Simulation summary

ScHfRuGa (#99); r2SCAN meta-GGA; density of states at the Fermi level with spin-orbit coupling 0.29 per eV per atom
Co2MnTe3 (#11); r2SCAN+rVV10; density of states at the Fermi level with spin-orbit coupling 0.42 per eV per atom
Ir3PtCu2B3 (#38); r2SCAN meta-GGA; density of states at the Fermi level with spin-orbit coupling 0.23 per eV per atom; cohesive energy per atom with spin-orbit coupling (SOC) 5.80 eV atom⁻¹
VPt2Zn (#123); r2SCAN meta-GGA; density of states at the Fermi level with spin-orbit coupling 0.38 per eV per atom; cohesive energy per atom with spin-orbit coupling (SOC) 4.74 eV atom⁻¹